DFT results

compound & symmetry & theory & magnetic moment [μB per formula unit] \\
\hline
hexagonal N6 Pb2 Sc5 Ti2 & P6$_{3}$/mmc, No. 194 & r2SCAN+rVV10 & 0.00 \\